Calculated properties

| compound | symmetry | case | method | adsorption energy of atomic chlorine at the GGA-RPBE level [eV] | adsorption energy of OH calculated with the RPBE functional [eV] | RPBE-calculated ΔE$_{ads}$(Cl) − ΔE$_{ads}$(OH) [eV] |
|---|---|---|---|---|---|---|
| cubic ZrCu$_{4}$Ag | F$\bar{4}$3m, no. 216 | (110) surface, slab: large | RPBE | -1.87 | -1.28 | -0.592 |